Simulation summary

## Zn3Co3(AsO4)4 (P21/c)
r2SCAN+U shifted to the HSE06 gap results
refractive index n at 589 nm for polarisation normal to (100): 1.84
refractive index at 589 nm for light polarized along b: 1.88
c-axis refractive index at 589 nm: 1.88

## tetragonal BaNb4O6(001) with a cubic Fe(100) overlayer
r2SCAN+rVV10 results
interfacial work of separation: 2.73 J m-2
minimum distance across the interface d_min: 1.96 angstrom
Φ(Fe) − Φ(BaNb4O6): 0.605 eV

## Bi2LuO4Br (No. 123), for T = 600 K
DFT (r2SCAN) results
third-order force as a percentage of the second-order force for classical thermal displacements: 21
four-phonon scattering as a percentage of all scattering of heat-carrying phonons: 16
off-diagonal contribution to lattice thermal conductivity in percent: 12

## Sc4Ir3 (R-3m), (0001) surface, 21.9 Å film
DFT-PBEsol results
surface formation energy: 1.14 J m-2

## CuMnCaC (No. 129)
DFT (r2SCAN) results
size of the Mn NMR quadrupolar coupling CQ: 47.4 MHz
highest NQR transition frequency for Mn: 14.2 MHz
Cu-site Vzz: 6.19 ×10²¹ V/m²
asymmetry parameter η of the Cu EFG tensor: 0.00
size of the Cu NMR quadrupolar coupling CQ: 32.9 MHz
highest NQR transition frequency for Cu: 16.5 MHz

## CuTiP2O8 (No. 11)
DFT (r2SCAN) results
shear modulus μ: 37.0 GPa
modulus of elasticity: 84.5 GPa
Poisson's ratio: 0.14
density ρ: 3.55 g cm⁻³
incompressibility K: 38.4 GPa
universal elastic anisotropy index: 3.1

## TlNaCs2F6 (No. 225)
hybrid DFT (HSE06) results
calculated lowest direct bandgap: 5.66 eV
calculated E_gap with SO coupling: 5.64 eV
calculated lowest direct bandgap including spin-orbit interaction: 5.64 eV

## WCrBi4O12 (No. 5)
r2SCAN+U results
density ρ: 8.21 g cm⁻³
energy above the lowest-energy combination of other phases: 40 meV/atom

## SrMgVP2O8 (No. 2)
r2SCAN+U results
11 component of the elastic stiffness tensor in Voigt notation: 197 GPa
12 component of the elastic stiffness tensor in Voigt notation: 60.0 GPa
13 component of the elastic stiffness tensor in Voigt notation: 58.5 GPa
22 component of the elastic stiffness tensor in Voigt notation: 81.9 GPa
23 component of the elastic stiffness tensor in Voigt notation: 65.7 GPa
33 component of the elastic stiffness tensor in Voigt notation: 151 GPa

## Ca3AsCl3 (No. 221), oxygen substituting for chlorine
r2SCAN+rVV10 with HSE06 band edges results
remark: further charges may be stable
number of unpaired electrons (q = 0): 1
number of unpaired electrons (q = -1): 0.00

## SnTa3 (No. 223)
PBEsol with spin–orbit coupling results
superconducting gap parameter Δ: 4.3 meV
relative spread of SC gap values: 21 %
London magnetic penetration depth: 98 nm
coherence length in the superconducting state: 3.4 nm
γ (with electron-phonon mass enhancement): 54 mJ/(K² mol of formula units)
Fermi-level density of states g(EF) summed over spin: 1.84 per eV per atom

## Sc2Sr2O5 (No. 12)
DFT (r2SCAN) results
E_f: -3.42 eV per atom

## HfTe4 (No. 124)
DFT-PBEsol results
bulk modulus: 30 GPa

## Ru2CaO5 (No. 63)
DFT (r2SCAN) results
maximum atomic magnetic moment μ_max: 0.99 μ_B
Js: 0.00 T
E(lowest non-FM order) − E(FM): -91 meV per magnetic atom

## SrPt3Si2 (P63/mmc)
r2SCAN+SOC results
remark: doubtful: it includes the strain energy of another functional's geometry
E_f: -0.85 eV per atom

## Ca6N3H2I (No. 164)
r2SCAN shifted to the HSE06 gap with spin–orbit coupling results
calculated optical absorption onset relative to Eg: 0.75 eV
direct-transition absorption onset at α = 10 × 10⁴ cm⁻¹: 3.60 eV
α at 589 nm (direct transitions only): 0.00 per μm
maximum theoretical PV efficiency for a 0.5-micrometer-thick absorber (direct absorption only): 1.9 %

## NpBaRb2S4 (No. 10), Mössbauer hyperfine parameters of 237Np
r2SCAN+rVV10 results
chemical isomer shift of neptunium with respect to NpAl2: -1 mm/s

## Al2InBiS6 (No. 15)
DFT (r2SCAN) results
bulk modulus: 68 GPa

## Na2SrI2Br2 (C2/m)
r2SCAN+rVV10 results
electron mass parallel to the b-axis: 0.32 m_0
electron effective mass along a direction 7° from [100]: 0.34 m_0
effective electron mass at 7° to the ab-plane normal: 0.35 m_0

## ordered Mg0.25Cd0.75S (No. 215), lithium substituting for magnesium
hybrid DFT (HSE06) results
(+1/−1) thermodynamic transition level above the valence band edge: 0.59 eV
(+1/−1) thermodynamic transition level below the conduction band edge: 2.10 eV

## Cd2CoC10N4O8H14Cl4 (No. 2)
hybrid DFT (HSE06) results
bulk modulus: 17 GPa

## Ca2CoNi3As4 (P-4m2)
DFT (r2SCAN) results
D(EF): 0.43 per eV per atom

## P2/c MgWO4(010) on Pnma GeSe(100)
r2SCAN+rVV10 results
interfacial work of separation: 0.36 J m-2
minimum distance across the interface d_min: 2.93 angstrom
interfacial dipole: -0.02 eV

## Sn6Ti10B (No. 162)
DFT (r2SCAN) results
11 component of the elastic stiffness tensor in Voigt notation: 226 GPa
12 component of the elastic stiffness tensor in Voigt notation: 89.2 GPa
13 component of the elastic stiffness tensor in Voigt notation: 57.2 GPa
33 component of the elastic stiffness tensor in Voigt notation: 199 GPa
44 component of the elastic stiffness tensor in Voigt notation: 68.0 GPa
15 component of the elastic stiffness tensor in Voigt notation: 19.4 GPa